According to GGA-PBEsol, Bi6TeO12 (space group R-3) has a formation energy of -1.3 eV per atom.
At the GGA-PBEsol level, Li2MgSiTe4 (space group I-4) shows a formation energy of -0.6 eV per atom.
At the r2SCAN+rVV10 level, Fr4USe4 (space group I-42m) shows a formation energy of -1.3 eV per atom.
At the r²SCAN level, Cu2SnSiBr12 (space group P-1) shows a formation energy of -0.6 eV per atom.
According to SevenNet-0 (machine-learned potential), Ca2NiP (space group Amm2) has a formation energy of -0.7 eV per atom.
At the r²SCAN level, FrCmO2 (space group P6_3/mmc) shows a formation energy of -2.6 eV per atom.
According to r²SCAN, Er3Fe4Ge4 (space group Immm) has a formation energy of -0.5 eV per atom.
According to r²SCAN, Ni4Zn3Sn (space group I4/mmm) has a formation energy of -0.2 eV per atom.
At the r²SCAN level, Al4CON2 (space group Pmn2_1) shows a formation energy of -1.5 eV per atom.
According to r²SCAN, La8Rh5Ir (space group I-4) has a formation energy of -0.7 eV per atom.
According to r2SCAN+U, Na2MnP2O7 (space group P1) has a formation energy of -2.5 eV per atom.
At the r²SCAN level, CaAu2Al2 (space group P4/nmm) shows a formation energy of -0.7 eV per atom.